Calculated properties

When orthorhombic Sr3Ni4Sn4 [Immm, #71] is calculated with r2SCAN, the reflectance (450 nm) is 41 %, the reflectance (550 nm) is 51 %, the reflectance (633 nm) is 51 % and the reflectance (650 nm) is 53 %.
When a (101) slab of tetragonal MnIr4 [I4/m, #87] is calculated with r2SCAN, the surface energy is 2.80 J/m².
When cubic Pt(100) on a tetragonal InPS4(100) substrate is calculated with r2SCAN+rVV10 (remark: this method failed a lab check: work of separation), the work of separation is 2.04 J/m².
In experiments on ScCl3 (R-3), the density is 2.39 g/cm³ (D0_5 type) and a = 6.38, c = 17.79 Å (hexagonal). We ran r2SCAN+D3(BJ) on rhombohedral ScCl3 [R-3, #148] and found that its density is 2.441 g/cm³, its mean distance to the nearest neighbour is 2.487 Å, its lattice constant a is 6.355 Å, its lattice constant c is 17.66 Å and its mean distance from Cl to its 2 nearest neighbours is 2.487 Å.
When amorphous Mg38Si35Sc27 oxide is calculated with HSE06 (remark: a learned potential made the glass), the calculated gap with tail states is 5.398 eV.
We ran HSE06 on tetragonal Zn2Fe7O12 [I4_1/amd, #141] and found that its sizes of the largest moments within atomic spheres (Fe) is 4.06 μB and its sizes of the largest moments within atomic spheres (O) is 0.30 μB.
When cubic ThSb [Pm-3m, #221] is calculated with r2SCAN+rVV10, the sizes of spin moments (with spin-orbit coupling, Th) is 0.33 μB and the net spin moment (with spin-orbit coupling) is 0.68 μB per formula unit.
When tetragonal SrYAu [P4/nmm, #129] is calculated with r2SCAN, the site moments (Sr) is 0.04 μB and the site moments (Y) is 0.06 μB.